Computed values

Ca2LaMg [P4mm]
functional: r2SCAN
formation energy relative to the convex hull: 42 meV/atom
cohesive energy (E_coh): 2.47 eV atom⁻¹
total density of states (TDOS) at EF: 0.81 per eV per atom
unrenormalized Sommerfeld coefficient γ0: 7.64 mJ/(mol K²)
density: 2.72 g/cm3

Fe-Ir-Ga compound Fe14IrGa [Cmmm, No. 65]
functional: r2SCAN
formation energy relative to the convex hull: 12 meV/atom
cohesive energy (E_coh): 4.77 eV atom⁻¹
total density of states (TDOS) at EF: 0.50 per eV per atom
unrenormalized Sommerfeld coefficient γ0: 18.9 mJ/(mol K²)
density: 8.94 g/cm3
DFT+SOC formation energy: -0.069 eV atom⁻¹

Mg-Pd compound Mg5Pd3 [P-62m, No. 189]
functional: r2SCAN
formation energy relative to the convex hull: 40 meV/atom
cohesive energy (E_coh): 3.14 eV atom⁻¹
total density of states (TDOS) at EF: 0.34 per eV per atom
unrenormalized Sommerfeld coefficient γ0: 6.40 mJ/(mol K²)
density: 5.33 g/cm3

Nb-Be compound NbBe12 [I4/mmm, No. 139]
functional: r2SCAN
formation energy relative to the convex hull: 0.0 meV/atom
cohesive energy (E_coh): 4.16 eV atom⁻¹
total density of states (TDOS) at EF: 0.19 per eV per atom
unrenormalized Sommerfeld coefficient γ0: 5.7 mJ/(mol K²)
density: 2.97 g/cm3
lab value: density = 2.91 g/cm³ (polycrystal, pressed sample, 100% dense)

Ba4IrAg [C2/c]
functional: r2SCAN
formation energy relative to the convex hull: 38 meV/atom
cohesive energy (E_coh): 3.23 eV atom⁻¹
total density of states (TDOS) at EF: 0.39 per eV per atom
unrenormalized Sommerfeld coefficient γ0: 5.52 mJ/(mol K²)
density: 5.47 g/cm3
DFT+SOC formation energy: -0.183 eV atom⁻¹

Nb10Si3B3 [Fmm2, No. 42]
functional: r2SCAN
formation energy relative to the convex hull: 10 meV/atom
cohesive energy (E_coh): 6.78 eV atom⁻¹
total density of states (TDOS) at EF: 0.24 per eV per atom
unrenormalized Sommerfeld coefficient γ0: 9.1 mJ/(mol K²)
density: 7.39 g/cm3

Ca3Pt4Zn7 [C2/m]
functional: r2SCAN
formation energy relative to the convex hull: 27 meV/atom
cohesive energy (E_coh): 3.48 eV atom⁻¹
total density of states (TDOS) at EF: 0.39 per eV per atom
unrenormalized Sommerfeld coefficient γ0: 12.9 mJ/(mol K²)
density: 8.88 g/cm3
DFT+SOC formation energy: -0.654 eV atom⁻¹

BaMg3Al [P21/m]
functional: r2SCAN
formation energy relative to the convex hull: 58 meV/atom
cohesive energy (E_coh): 2.24 eV atom⁻¹
total density of states (TDOS) at EF: 0.54 per eV per atom
unrenormalized Sommerfeld coefficient γ0: 6.40 mJ/(mol K²)
density: 2.74 g/cm3